First-principles data

compound & space group & system & experiment & theory & remark & result \\
\hline
Bi6SiTe10 & R-3m & - & - & r²SCAN+rVV10 & - & energy of formation -0.2 eV/atom \\
Sc$_2$Ag$_4$Zn$_3$ & Fmmm & - & - & r²SCAN & - & energy of formation -0.3 eV/atom \\
Al$_2$CS & I$\bar{4}$2d & conduction electrons & - & HSE06 + spin-orbit coupling & - & Seebeck coefficient at 600 K (doping 1e+18 per cm³) -448 μV/K; Seebeck coefficient at 600 K (doping 1e+19 per cm³) -256 μV/K; Seebeck coefficient at 600 K (doping 1e+20 per cm³) -112 μV/K \\
MgCdSe$_2$ & Pc & at 300 K & - & r²SCAN+rVV10 & - & frequency below which heat is carried in 100 nm grains (50%) 43 cm-1; frequency below which heat is carried in 100 nm grains (90%) 100 cm-1 \\
paraelectric hexagonal yttrium manganite & - & - & YMnO3 (hexagonal, P63cm): magnetic anisotropy constant = -3.2 MJ/m³ (single crystal, uniaxial K1, derived assuming g = 2.0 and very small K2, antiferromagnetic resonance) & r²SCAN + spin-orbit coupling & - & magnetic anisotropy constant -1.41 MJ/m³; magnetic anisotropy energy -0.55 meV per magnetic atom \\
Ta$_3$Nb$_2$Ru & C2/m & (201) slab & - & r²SCAN & - & surface energy 2.8 J/m2 \\
TiWCAs & P6$_3$mc & - & - & r²SCAN+SOC & - & energy of formation -0.6 eV/atom \\
AlVMoO$_7$ & Pnma & - & - & r²SCAN & - & nearest neighbours (V–O) 1.58 Å; nearest neighbours (Mo–O) 1.75 Å; nearest neighbours (Al–O) 1.84 Å \\
Ca$_4$Sb$_2$N & I4/mmm & Mössbauer signal from 121Sb nuclei & - & r²SCAN+rVV10 & - & isomer shift against InSb (Sb) 1.21 mm/s; quadrupole coupling (Sb) 0.59 mm/s; field gradient Vzz (Sb) -1.36 ×10²¹ V/m²; field gradient's asymmetry (Sb) 0.00 \\
Ta4C2PS & P-6m2 & - & - & r²SCAN & - & absorption of a small sphere in water (400 to 700 nm) 19 μm²/μm³; absorption of a small sphere in water (700 to 1350 nm) 3.8 μm²/μm³ \\
CaBAsO$_5$ & P3$_1$21 & - & - & r²SCAN & - & volume 12 Å³/atom \\
Mn$_2$Pd$_6$Pt & C2/m & - & - & r²SCAN & - & bulk modulus 170 GPa \\
cubic InSb(110) grown on cubic SiGe(110), fit 2 & - & - & - & r²SCAN+rVV10 & - & work of separation 1.46 J/m²; shortest distance across 2.56 Å; interface dipole -0.611 eV \\
K$_4$Tb$_3$HoS$_8$ & R$\bar{3}$m & - & - & r²SCAN+rVV10 shifted to the HSE06 gap & 4f levels left out & onset of direct absorption at 1 per μm 3.85 eV; calculated onset above band gap 0.66 eV; onset of direct absorption at 10 per μm 3.94 eV; direct absorption at 589 nm 0.00 per μm; efficiency of an ideal solar cell 0.5 μm thick by direct absorption 0.2 % \\
IrRhPt10 & I4/mmm & - & - & MACE-MPA-0 (machine-learned potential) & - & transverse speed of sound in a polycrystal 1.813 km/s; elastic Debye temperature 244.8 K \\
zinc-blende gallium arsenide & - & Te substituting for As paired with Si substituting for Ga & - & r²SCAN & - & lowest energy found relative to the nearest pair (charge +2, 4.7 Å apart) -0.24 eV \\